DFT results

Q: What does r2SCAN+U give for FePtO4 in Cmmm?
A: The unit cell volume is 128.6 Å³ and the number of formula units Z is 2.

Q: What does PBEsol+D3(BJ) give for CaMg2S3 in P-3m1, #164?
A: The unit cell volume is 109.9 Å³ and the number of atoms in the cell is 6.

Q: What does DFT-r2SCAN give for LaMn3Cr4O12 in Im-3?
A: The unit cell volume is 403.6 Å³ and the number of atoms in the cell is 40.

Task: estimate the DFT-r2SCAN result for RaPd2Ge in Pmmn, #59.
Answer: unit cell volume 196.2 Å³ and number of formula units Z 2

Task: estimate the DFT-PBEsol result for Sc6TaO12 in R-3, #148.
Answer: unit cell volume (hexagonal axes, 57 atoms) 645.6 Å³ and volume per atom 11.33 Å³

Q: What does DFT-PBE give for Cr7Ru6C8 in P6/m, #175?
A: The unit cell volume is 220.7 Å³ and the number of formula units Z is 1.

Q: What does DFT-PBEsol give for SrYSb in I4/mmm?
A: The unit cell volume (Z = 4) is 384.0 Å³.

Q: What does HISS give for TiNbRu3Ag in Amm2, #38?
A: The unit cell volume is 177.0 Å³, the number of atoms in the cell is 12 and the volume per atom is 14.75 Å³.

Q: What does MACE-MPA-0+D3(BJ) (machine-learned potential) give for MgSnP2O8 in C2/m?
A: The unit cell volume is 276.4 Å³ and the number of atoms in the cell is 24.

Q: What does r2SCAN+rVV10 give for RbK2InCl4 in P2/m?
A: The unit cell volume (8 atoms) is 254.3 Å³.

Q: What does DFT-HSE06 give for LiCrSnO4 in Imma, #74?
A: The unit cell volume is 313.0 Å³ and the number of atoms in the cell is 28.

Task: estimate the PET-OMAD-S (machine-learned potential) result for ZrTiC2 in P4/mmm.
Answer: unit cell volume 45.64 Å³, number of formula units Z 1 and volume per atom 11.41 Å³

Q: What does SevenNet-l3i5 (machine-learned potential) give for CaLiZrIn in F-43m, #216?
A: The unit cell volume is 388.2 Å³, the number of atoms in the cell is 16 and the volume per atom is 24.26 Å³.

Task: estimate the DFT-PBEsol result for WCu2Al in P4mm, #99.
Answer: unit cell volume 52.44 Å³ and number of formula units Z 1

Q: What does DFT-HSE06 give for Na5H4F in R-3m, #166?
A: The unit cell volume (hexagonal axes) is 406.4 Å³, the number of formula units Z is 3 and the volume per atom is 13.55 Å³.

Task: estimate the DFT-PBEsol result for marcasite FeS2 in Pnnm, #58.
Answer: unit cell volume 78.07 Å³ and number of formula units Z 2